Within LAK, glaserite-type K3NaSe2O8 is found to have a unit cell volume of 216.8 Å³, a number of formula units Z of 1 and a volume per atom of 15.49 Å³. Within r2SCAN, TiSiO4 (titanium orthosilicate) (Cmmm) is found to have a volume of the unit cell of 109.1 Å³ and a number of formula units Z of 2. Within r2SCAN, Al6 Co1 Pt2 (Immm) is found to have a volume of the unit cell of 294.1 Å³, a number of atoms in the cell of 18 and a volume per atom of 16.34 Å³. Within r2SCAN, Al1 In1 La1 N3 (P3m1) is found to have a cell volume of 77.55 Å³ and a number of atoms in the cell of 6. Ge1 Hf3 Si5 (Cmcm) was studied in PBEsol, where its unit cell volume equals 580.3 Å³ and its number of atoms in the cell equals 36. Cr1 Ga1 Ta6 (Pm-3) was studied in MACE-MPA-0 (machine-learned potential), where its unit cell volume (Z = 1) equals 135.1 Å³. Within r2SCAN, O2 Pb1 Zr2 (I4/mmm) is found to have a volume of the conventional unit cell of 163.2 Å³ and a number of atoms in the cell of 10. Within SCAN, AuCu3-type YPt3 is found to have a volume of the conventional unit cell of 67.12 Å³ and a number of formula units Z of 1.